1. glassy Hf28.1Si3.3Ta1.7O66.9: r2SCAN+rVV10 (remark: a learned potential made the glass) vibrational entropy at 300 K 2.35 k_B per atom, zero-point energy 71.7 meV/atom
2. glassy antimony-tellurium (11 at.% Sb and 89 at.% Te): r2SCAN+rVV10 (remark: a learned potential made the glass) vibrational entropy at 300 K 6.25 k_B per atom, zero-point energy 15.8 meV/atom
3. glassy Al18.6Si18.6O58.4N4.4: r2SCAN+rVV10 (remark: a learned potential made the glass) vibrational entropy at 300 K 1.61 k_B per atom, zero-point energy 98.8 meV/atom
4. an amorphous solid of 66.7% SiO2, 33.3% PbO by moles: r2SCAN+rVV10 (remark: a learned potential made the glass) vibrational entropy at 300 K 2.41 k_B per atom, zero-point energy 87.6 meV/atom
5. amorphous In56Si25Sn11Zn8 oxide: r2SCAN+rVV10 (remark: a learned potential made the glass) vibrational entropy at 300 K 2.41 k_B per atom, zero-point energy 73.3 meV/atom
6. glassy ZTO (Zn:Sn = 51:49): r2SCAN+rVV10 (remark: a learned potential made the glass) vibrational entropy at 300 K 2.56 k_B per atom, zero-point energy 63.9 meV/atom
7. glassy Si28.1Ge3.4Ca2.7O65.8: r2SCAN+rVV10 (remark: a learned potential made the glass; the cells have voids) vibrational entropy at 300 K 1.82 k_B per atom, zero-point energy 99.6 meV/atom
8. amorphous Hf40Ta35Ba25 oxide: r2SCAN+rVV10 (remark: a learned potential made the glass) vibrational entropy at 300 K 2.75 k_B per atom, zero-point energy 64.5 meV/atom